C6H4BClF3NO2 in C2/c
functional: r2SCAN+rVV10
ΔE$_{hull}$: 339 meV per atom
atomization energy per atom: 5.06 eV/atom
D$_{calc}$: 1.84 g/cm³

AsPO$_5$ in C2/c
functional: r2SCAN meta-GGA
ΔE$_{hull}$: 14 meV per atom
atomization energy per atom: 4.65 eV/atom
D$_{calc}$: 4.15 g/cm³

NaLaS$_2$ in R$\bar{3}$m
functional: r2SCAN+rVV10
ΔE$_{hull}$: 0.0 meV per atom
atomization energy per atom: 5.01 eV/atom
D$_{calc}$: 3.74 g/cm³

Rb$_3$GaS$_3$ in C2/m
functional: r2SCAN+rVV10
ΔE$_{hull}$: 0.0 meV per atom
atomization energy per atom: 3.43 eV/atom
D$_{calc}$: 3.24 g/cm³

KTl$_4$I$_5$ in Immm
functional: r2SCAN+rVV10
ΔE$_{hull}$: 17 meV per atom
atomization energy per atom: 2.66 eV/atom
D$_{calc}$: 5.86 g/cm³
formation enthalpy with spin-orbit coupling: -0.831 eV/atom

Li7IrO6 in R3
functional: r2SCAN meta-GGA
ΔE$_{hull}$: 34 meV per atom
atomization energy per atom: 4.28 eV/atom
D$_{calc}$: 4.48 g/cm³
formation enthalpy with spin-orbit coupling: -1.775 eV/atom

Ag$_2$PtI$_6$ in P$\bar{3}$1m
functional: r2SCAN+rVV10
ΔE$_{hull}$: 7 meV per atom
atomization energy per atom: 2.56 eV/atom
D$_{calc}$: 6.28 g/cm³
formation enthalpy with spin-orbit coupling: -0.191 eV/atom

CrIrBr$_6$ in C2
functional: r2SCAN+U+rVV10
ΔE$_{hull}$: 7 meV per atom
D$_{calc}$: 5.70 g/cm³
formation enthalpy with spin-orbit coupling: -0.682 eV/atom

CeBr$_2$Cl in Cmcm
functional: r2SCAN+rVV10
ΔE$_{hull}$: 19 meV per atom
atomization energy per atom: 4.51 eV/atom
D$_{calc}$: 4.77 g/cm³

Ca$_2$MnNpO$_6$ in R$\bar{3}$
functional: r2SCAN+U
ΔE$_{hull}$: 82 meV per atom
D$_{calc}$: 5.87 g/cm³

KGe2V3O9 in P63/mmc
functional: r2SCAN+U
ΔE$_{hull}$: 0.0 meV per atom
D$_{calc}$: 3.90 g/cm³

Rb$_4$Np$_3$SbTe$_8$ in R$\bar{3}$m
functional: r2SCAN+rVV10
ΔE$_{hull}$: 6 meV per atom
atomization energy per atom: 3.78 eV/atom
D$_{calc}$: 5.93 g/cm³
formation enthalpy with spin-orbit coupling: -1.174 eV/atom